Calculations on praseodymium gold silicide (PrAu2Si2) (I4/mmm) with PBEsol, harmonic yield a PBEsol average force constant of gold of 91 N/m.